DFT results

Compound  Space group  Theory  Unit cell volume (hexagonal axes, 42 atoms) [Å³]  Volume per atom [Å³]
ordered Si0.5Ge2.5N4  R-3m, No. 166  GGA-PBEsol  413.3  9.840